CaMg12 (space group I4/mmm); r²SCAN; interstitial electron count per f.u.: 7.85